Compound & Symmetry & System & Method & Result \\
\hline
Ga2NiYb & Cmcm & - & r²SCAN & unscreened free-electron (Drude) plasma energy 4.03 eV; lowest bare plasma energy over all polarisations 3.45 eV; ħω of the lowest plasmon 14.27 eV; negative of the ratio of the real to the imaginary part of the permittivity at 633 nm 0.15; absorptance averaged over the solar spectrum in the opaque limit 40 %; light transmittance τv of a 10 nm layer 28 % \\
La5Ge3 & P63/mcm & (10-10) face, top layer La, then La and Ge & r²SCAN & work function Φ 2.81 eV \\
IrRh3Ca2Si4 & P-4m2 & - & r²SCAN & principal EFG component Vzz at the Ca site 0.83 ×10²¹ V/m²; asymmetry parameter η of the Ca EFG tensor 0.28; magnitude of CQ(Ca) 0.817 MHz; highest zero-field quadrupole resonance frequency of the Ca nuclei 0.174 MHz \\
InYSr2S5 & Cmc21 & - & HSE & electronic dielectric constant 5.30; refractive index 2.30; birefringence δ 0.036; sub-bandgap reflectance 0.155; αel 31.0 Å³ per formula unit \\
TaON & C2/m & - & r²SCAN & root mean square displacement (RMSD) of N along the crystallographic a axis at 298 K 0.063 angstrom; RMS atomic displacement (N, b axis, 298 K) 0.082 angstrom; r.m.s. amplitude of thermal vibration of N along the c-axis at T = 298 K 0.068 angstrom \\
Sr2CuN2 & I4/mmm & - & PET-MAD-S 1.6 (machine-learned potential) & lowest zone-center optical phonon frequency (negative if imaginary) 114.3 1/cm \\
RbMnN3O6 & R3 & - & r2SCAN+U & electron effective mass 11.00 m_e \\
La2TiPd3Sb4 & P-4m2 & - & r²SCAN & magnitude of CQ(Ti) 21.7 MHz; highest zero-field quadrupole resonance frequency of the Ti nuclei 4.65 MHz \\